Formula  Theory  Remark  Result
monoclinic MoO2(10-1) covered by hexagonal Sr(0001)  r2SCAN+rVV10  -  work of separation (WoS) 2.32 J/m^2; shortest interatomic distance across the interface 2.35 Å; interfacial contact potential -1.95 eV
cubic BaSnO3(100) covered by hexagonal BaAgSb(10-10)  r2SCAN+rVV10  -  work of separation (WoS) 0.895 J/m^2; shortest interatomic distance across the interface 2.42 Å; interfacial dipole -0.349 eV
tetragonal ZnGeAs2(101) covered by tetragonal GeO2(110)  r2SCAN+rVV10  -  work of separation (WoS) 0.70 J/m^2; shortest interatomic distance across the interface 1.99 Å; interfacial dipole 1.03 eV
tetragonal Bi2O2Te(112) covered by fcc Au(100), fit 4  r2SCAN+rVV10  this method failed a lab check: work of separation  work of separation (WoS) 1.06 J/m^2
F-43m TaRuSb(110) on C2/m BiSe2(100)  r2SCAN+rVV10  -  work of separation (WoS) 2.45 J/m^2; shortest interatomic distance across the interface 2.51 Å; interfacial dipole -0.572 eV
orthorhombic Y3TaO7(110) covered by orthorhombic AgCu2PS4(010)  r2SCAN+rVV10  -  work of separation (WoS) 0.95 J/m^2; shortest interatomic distance across the interface 1.99 Å; interfacial dipole 1.22 eV
Pm-3m RuAl(111) on I4/mcm TlInTe2(100)  r2SCAN+rVV10  this method failed a lab check: work of separation  work of separation (WoS) 2.46 J/m^2
Pmmn Cu3Al(001) on P4/mmm Ca3BN3(110)  r2SCAN+rVV10  this method failed a lab check: work of separation  work of separation (WoS) 1.52 J/m^2
TiN(001) on ScPO4(100) (zircon structure)  r2SCAN+rVV10  this method failed a lab check: a work of adhesion's change between two substrates  interfacial cleavage energy 0.800 J/m^2; effective work of adhesion min(W_sep, 2γ_metal) 0.803 J/m^2; wetting angle θ 123 degrees
P-3m1 BaMg2As2(10-11) on Fm-3m PbSe(100)  r2SCAN+rVV10  -  work of separation (WoS) 0.80 J/m^2; shortest interatomic distance across the interface 2.65 Å; interfacial dipole -0.95 eV
fluorite-type RaF2(110) covered by tetragonal HgCdTe2(100) [zincblende (110)]  r2SCAN+rVV10  -  work of separation (WoS) 0.46 J/m^2; shortest interatomic distance across the interface 2.33 Å; interfacial dipole 1.61 eV
rhombohedral CdCl2(0001) covered by tetragonal Bi2OS2(001)  r2SCAN+rVV10  -  work of separation (WoS) 0.232 J/m^2; shortest interatomic distance across the interface 3.54 Å; interfacial dipole 0.0889 eV
P-3m1 CaO2H2(0001) on R-3 ScCl3(0001)  r2SCAN+rVV10  -  work of separation (WoS) 0.213 J/m^2; shortest interatomic distance across the interface 2.80 Å; interfacial dipole -0.0691 eV
cubic BaZrO3(100) covered by hexagonal YCuO2(11-22)  r2SCAN+rVV10  -  work of separation (WoS) 1.94 J/m^2; shortest interatomic distance across the interface 2.05 Å; interfacial dipole 0.0277 eV
Fm-3m Rh2P(100) on P21/m HfTe3(001)  r2SCAN+rVV10  -  work of separation (WoS) 2.27 J/m^2; shortest interatomic distance across the interface 2.55 Å; interfacial contact potential -0.330 eV
rhombohedral Sb2Te2Se(0001) covered by CsCl-type TlCl(110)  r2SCAN+rVV10  -  work of separation (WoS) 0.302 J/m^2; shortest interatomic distance across the interface 3.51 Å; interfacial dipole 0.0228 eV
Mo2N(100) covered by Re(0001)  r2SCAN+rVV10  -  interfacial cleavage energy 4.29 J/m^2; effective work of adhesion min(W_sep, 2γ_metal) 4.29 J/m^2; wetting angle θ 70.2 degrees; interfacial distance 2.15 Å
rhombohedral Al2O3(0001) covered by perovskite Ti3AlC(110)  r2SCAN+rVV10  this method failed a lab check: work of separation  work of separation (WoS) 3.27 J/m^2
trigonal La2O2Se(01-11) covered by fcc Au(100), fit 2  r2SCAN+rVV10  this method failed a lab check: work of separation  work of separation (WoS) 0.965 J/m^2
monoclinic TaON(100) covered by tetragonal CsAuCl3(001)  r2SCAN+rVV10  -  work of separation (WoS) 0.243 J/m^2; shortest interatomic distance across the interface 2.96 Å; interfacial dipole -0.923 eV
tetragonal Ba2HfS4(001) covered by A15 Nb3Te(100)  r2SCAN+rVV10  this method failed a lab check: work of separation  work of separation (WoS) 1.22 J/m^2
P63/mmc MoTe2(0001) on P3121 AlPO4(0001)  r2SCAN+rVV10  -  work of separation (WoS) 0.362 J/m^2; shortest interatomic distance across the interface 2.80 Å; interfacial dipole -0.919 eV
monoclinic LuNbO4(010) covered by tetragonal Nb5Te4(100)  r2SCAN+rVV10  this method failed a lab check: work of separation  work of separation (WoS) 0.25 J/m^2
cubic AlAs(110) covered by cubic InP(110)  r2SCAN+rVV10  -  interfacial separation energy per unit area 1.90 J/m^2; shortest interatomic distance across the interface 2.35 Å; interfacial dipole -0.02 eV